Computed values

Q: What does r²SCAN give for CsBe$_{2}$Cl$_{5}$ (P31m)?
A: The optical permittivity ε$_{opt}$ is 2.73.

Task: estimate the r²SCAN result for AcAl$_{2}$ (P6/mmm).
Answer: magnetic moment per atom 0.00 μB per atom

Task: estimate the SevenNet-0 (machine-learned potential) result for MnCoNi$_{2}$ (Pmmm) ((001) in-plane biaxial strain of -0.8%) (remark: not the ground state).
Answer: strain energy per atom 1.072 meV atom⁻¹ and mean biaxial stress (tension positive) -1.922 GPa

Q: What does r2SCAN+U give for mercury ferrite (Fd$\bar{3}$m)?
A: The ρ is 7.31 g/cm³ and the energy relative to competing phases is 64 meV atom⁻¹.